Formula & Space group & Theory & Atomic volume [A^3/atom] \\
\hline
ScPt2Zn & P4/mmm & DFT (PBEsol) & 16 \\